Computed values

SnGe₄Si₇ (P3m1, trigonal), (0001)-plane biaxial strain: -1.5%
functional: DFT-r2SCAN
energy relative to the unstrained structure: 5.870 meV atom⁻¹
mean biaxial stress (tension positive): -2.890 GPa

Be2SSe (P-4m2), +0.8% uniaxial strain along [110]
functional: DFT-PBEsol
energy relative to the unstrained structure: 0.288 meV atom⁻¹
uniaxial normal stress (compression negative): 0.893 GPa

gamma-gallium selenide (R3m, rhombohedral), uniaxially strained by +2.4% along [11̄00], zero transverse strain
functional: DFT (LDA)
energy relative to the unstrained structure: 4.088 meV atom⁻¹
uniaxial normal stress (compression negative): 2.215 GPa

A-lanthanum oxide, +1% uniaxial deformation along [112̄0]
functional: PET-OMat-S (machine-learned potential)
energy relative to the unstrained structure: 0.334 meV atom⁻¹
uniaxial normal stress (compression negative): 0.663 GPa

ordered AlAs₀.₄P₀.₆ (R3m, rhombohedral), (0001)-plane biaxial strain: +1.5%
functional: SCAN+rVV10
energy relative to the unstrained structure: 5.978 meV atom⁻¹
mean biaxial stress (tension positive): 2.759 GPa

RuNi₃Si₈ (Pm3̄m, cubic), (001)-plane biaxial strain: +2.4%
functional: GFN1-xTB (tight binding)
energy relative to the unstrained structure: 1.990 meV atom⁻¹
mean biaxial stress (tension positive): 1.040 GPa

B₅N₃PAs (Imm2, orthorhombic), [001], [100] shear strain component = +0.75%
functional: DFT-r2SCAN
energy relative to the unstrained structure: 0.363 meV atom⁻¹
tangential stress: 1.860 GPa

Nb₄B₂SnTe (P6̄m2, hexagonal), +2.4% uniaxial deformation along [112̄0]
functional: MACE-MPA-0 (machine-learned potential)
energy relative to the unstrained structure: 4.933 meV atom⁻¹
uniaxial normal stress (compression negative): 3.878 GPa